According to PBEsol, cubic CdTe has a bulk modulus of 42 GPa. Experiment gives it a bulk modulus of 44.5 GPa (zincblende).
According to r2SCAN, GaSr2GeN (P21/m) has a bulk modulus of 53 GPa.
According to r2SCAN, Ga2NAs (R3m) has a bulk modulus of 101 GPa.
According to PBEsol, Ir4TaCa2Si3 (P-4m2) has a bulk modulus of 163 GPa.
According to PET-OMAD-S (machine-learned potential), Al3PAs2 (P3m1) has a bulk modulus of 72 GPa.
At the r²SCAN+rVV10 level, CaCeP2O8 (I-4m2) shows a bulk modulus of 135 GPa.
At the MACE-MPA-0 (machine-learned potential) level, InYS2 (R3m) shows a bulk modulus of 29 GPa.
According to r2SCAN, PtSi (Cmcm) has a bulk modulus of 138 GPa.